Computed values

CaAu2Si2 (I4/mmm) was studied in r2SCAN meta-GGA, where its calculated electronic band gap equals 0.00 eV.

Within r2SCAN meta-GGA, MnCo2 (Cmcm, #63) is found to have a manganese site moment of 3.36 μB.